compound  space group  theory  result
IrFeV6  #38  DFT-r2SCAN  occupation n_3d per V atom 4.0; barycentre of the filled part of the V 3d band referenced to the Fermi energy -1.77 eV; occupation n_3d per Fe atom 6.8; barycentre of the filled part of the Fe 3d band referenced to the Fermi energy -2.46 eV; occupation n_5d per Ir atom 7.8; barycentre of the filled part of the Ir 5d band referenced to the Fermi energy -4.28 eV
KTeOF3  #4  DFT-r2SCAN  occupation n_2p per O atom 5.0; centre of gravity of the occupied O 2p states with respect to the top of the valence band -0.81 eV; occupation n_2p per F atom 5.6; centre of gravity of the occupied F 2p states with respect to the top of the valence band -2.88 eV
(N2H6)(BF4)2  P-1  r2SCAN+rVV10  occupation n_2p per F atom 5.6; centre of gravity of the occupied F 2p states with respect to the top of the valence band -1.85 eV
OsO4 (osmium tetroxide)  #121  r2SCAN+rVV10  occupation n_5d per Os atom 4.6; centre of gravity of the occupied Os 5d states with respect to the top of the valence band -4.79 eV; occupation n_2p per O atom 4.5; centre of gravity of the occupied O 2p states with respect to the top of the valence band -1.83 eV